Calculated properties

cubic Hf$_3$ZrN in Pm$\bar{3}$m | SCAN | unit-cell volume 90.32 Å³ | number of atoms in the cell 5 | volume per atom 18.06 Å³
Ta2PtAg3 in R-3m | PET-MAD-S 1.6 (machine-learned potential) | unit cell volume (hexagonal axes) 308.2 Å³ | number of atoms in the cell 18
rhombohedral NiSnSb$_2$ in R3m | SevenNet-0 (machine-learned potential) | unit cell volume (hexagonal axes) 345.1 Å³ | number of atoms in the cell 12
ZrTi5Fe4Cu2 in I4/mmm | GGA-PBEsol | unit-cell volume 322.0 Å³ | number of atoms in the cell 24
orthorhombic Ba$_2$SnOS$_3$ in Immm | SevenNet-0+D3(BJ) (machine-learned potential) | volume of the conventional unit cell 339.5 Å³ | number of atoms in the cell 14 | volume per atom 24.25 Å³
monoclinic Ga$_4$Al$_2$N$_4$SbP in Cm | PET-OMat-S (machine-learned potential) | unit cell volume (Z = 2) 359.4 Å³
Ti3AgAu2Al3 in Cmcm | r2SCAN meta-GGA | unit cell volume (36 atoms) 612.0 Å³
ZnCdHfGeO6 in R3 | MACE-MPA-0+D3(BJ) (machine-learned potential) | cell volume V (hexagonal axes, Z = 3) 335.5 Å³ | volume per atom 11.18 Å³
monoclinic Ti$_3$Co$_2$NiSi$_3$ in Cm | r2SCAN meta-GGA | volume of the unit cell (18 atoms) 258.4 Å³ | volume per atom 14.35 Å³
wurtzite zinc sulfide | WC | conventional cell volume 76.68 Å³ | number of formula units Z 2
SnCdSeTe in P63mc | rVV10 | unit cell volume 276.2 Å³ | number of atoms in the cell 8 | volume per atom 34.53 Å³
olivine-type beryllium aluminate | B3LYP | cell volume (28 atoms) 230.7 Å³